Computed values

r²SCAN predicts that K3DySi2O7 (space group P63/mcm) (temperature: 300 K) has a median free path of the heat carriers of 9.9 nm, a median heat-carrier speed of 3.1 km/s and a median relaxation time of heat-carrying phonons of 2.7 ps.
r2SCAN with HSE06 band edges predicts that a S vacancy in AgBiSCl2 (space group Cmcm) (under the most favorable growth conditions for the defect) (remark: further charges may be stable) has an energy of formation for net charge +2 with the electron chemical potential at the VBM of -0.55 eV.
r²SCAN predicts that CePaO4 (space group I41/amd) has an E_f of -3.95 eV/atom.
r2SCAN with HSE06 band edges predicts that Al vacancy in Al4SiO8 (space group C2/m) (site 4i at 0.46 0 0.28) has an unpaired-spin count for q = -2 of 1 and an unpaired-spin count for q = -3 of 0.00.
r²SCAN gives Sc4CPS2 (space group P2/m) an elastic stiffness constant C46 of 14.3 GPa.
r2SCAN+rVV10 gives amorphous Hf53Y33Zr14 oxide (remark: a learned potential made the glass) a density of 7.474 g/cm^3, a Young's modulus E of 132.615 GPa, an average number of nearest neighbors per cation of 6.426, an average distance between bonded atoms of 2.182 angstrom and a per-atom formation energy of -3.775 eV/atom.
MACE-MPA-0 (machine-learned potential) gives Ta2Cu (space group P21/m) an E_f of 0.05 eV/atom.
HSE gives Na on Sb's site in orthorhombic Sb2Se3 (space group Pnma) (site 4c at 0.03 0.25 0.17) (remark: further charges may be stable) a (0/2−) transition level above the valence band of 0.48 eV and a (0/2−) transition level below the conduction band of 0.97 eV.
r²SCAN gives Mg2Zn2In (space group Cmmm) a mean Bader effective charge Q_B of Mg of 1.52 e, a mean Bader effective charge Q_B of Zn of -0.92 e and a mean Bader effective charge Q_B of In of -1.21 e.
r2SCAN+U predicts that Ti3O5F (space group P-1) (remark: without LO-TO splitting) has a highest Γ-point phonon frequency of 795 cm⁻¹.
r2SCAN+rVV10 with HSE06 band edges predicts that V on Sb's site in tetradymite-type Sb2Te2Se (space group R-3m) has a (0/1−) acceptor level above the valence band of 0.07 eV and a (0/1−) acceptor level below the conduction band of 0.28 eV.
HSE predicts that Mg5RhAg (space group P4/mmm) has a V/N of 19.8 Å3/atom.
r²SCAN predicts that NaSmGeO4 (space group Pnma) has a mean Bader effective charge Q_B of Na of 0.88 e, a mean Bader effective charge Q_B of Sm of 2.26 e, a mean Bader effective charge Q_B of Ge of 2.40 e and a mean Bader effective charge Q_B of O of -1.39 e.
r²SCAN predicts that PbLa2F8 (space group C2/m) has an effective mass of electrons of 13.00 mₑ.
r2SCAN+rVV10 predicts that Pb3HgSe3Te (space group R3m) has an effective mass of electrons of 0.19 mₑ.
r²SCAN gives Cu3Au4In (space group I4/mmm) an elastic stiffness constant C11 of 182 GPa, an elastic stiffness constant C12 of 103 GPa, an elastic stiffness constant C13 of 138 GPa, an elastic stiffness constant C33 of 149 GPa, an elastic stiffness constant C44 of 48.5 GPa and an elastic stiffness constant C66 of 8.3 GPa.